Calculated properties

- amorphous Ga₂₇Te₂₇Se₄₆ (at.%): r2SCAN+rVV10 (remark: a learned potential made the glass) density 4.936 g/cm³, Young's modulus 24.282 GPa, mean coordination 2.853, mean bond length 2.519 Å, formation energy -0.349 eV/atom
- KYS2 [R-3m], holes: HSE06 with spin–orbit coupling Seebeck coefficient at 300 K (doping 1e+18 per cm³) 508 μV/K, Seebeck coefficient at 300 K (doping 1e+19 per cm³) 316 μV/K, Seebeck coefficient at 300 K (doping 1e+20 per cm³) 162 μV/K, Seebeck coefficient at 300 K (doping 1e+21 per cm³) 48 μV/K
- tetragonal AgInMgSe₃ [I4̄2d]: r2SCAN+rVV10 shear modulus 14 GPa, Young's modulus 38 GPa
- rhombohedral Bi2Te3 [R-3m]: DFT (LDA) computed smallest direct gap 0.357 eV; vs experiment: smallest direct gap 0.18 eV